[DFT (r2SCAN)] hafnium niobium fluoride HfNbF6 (Fm-3m) (remark: doubtful: the cells may be in different spin or electronic states, so their differences needn't come from the stated change): min. optical phonon freq. at Γ (imag. as negative) = 66.34 cm⁻¹
[r2SCAN+rVV10] MgSb6S8I4 (P-1): ⟨V_Bader⟩(Mg) = 5.9 Å³, ⟨V_Bader⟩(Sb) = 22.7 Å³, ⟨V_Bader⟩(S) = 28.3 Å³, ⟨V_Bader⟩(I) = 42.6 Å³
[DFT (r2SCAN)] IrCo4 (C2/m) (remark: doubtful: it includes the strain energy of another functional's geometry): ΔEf = 0.04 eV per atom
[r2SCAN+rVV10] HfTiSbSe6 (P-1): magnetic moment = 0.00 Bohr magnetons per atom
[vdW-DF2] K2MgGeTe4 (I-42m), on the lattice of K2MgSnTe4: min. optical phonon freq. at Γ (imag. as negative) = 52.44 cm⁻¹
[DFT (r2SCAN)] Sc2O2Se (P63/mmc), at 300 K: third-order force as a percentage of the second-order force for classical thermal displacements = 14, 4ph percentage of the scattering rate of heat-carrying modes = 4, percentage contribution of tunneling to thermal conductivity = 2
[r2SCAN + spin-orbit coupling] C24H28B2N4Ni (P-1): magnitude of the valence-band spin splitting = 0.00 meV, spin-splitting parameter α of the valence band = 0.00 eV Å, conduction-electron spin splitting = 0.00 meV, conduction band spin splitting parameter αc = 0.00 eV Å
[DFT (r2SCAN)] chromium palladium telluride Cr2Pd9Te (P4/mmm): Fermi-level density of states = 1.17 per eV per atom
[r2SCAN+U] thallium magnesium manganese fluoride Tl4Mg3MnF12 (Im-3m): Weiss constant θ = -0.46 K
[r2SCAN+rVV10] cesium calcium hydride Cs2CaH4 (I4/mmm): compression modulus = 18 GPa
[PBEsol+DMFT] iron palladium arsenide FePdAs (P4/nmm): largest long-lived d-shell local moment in the paramagnetic state = 1.949 μ_B, largest unscreened (instantaneous) d-shell local moment = 2.431 μ_B, ratio of the quasiparticle effective mass to the band mass = 4.712
[DFT (r2SCAN)] Y3RhPt2Zn2In (Amm2): D(EF) with spin-orbit interaction = 0.70 per eV per atom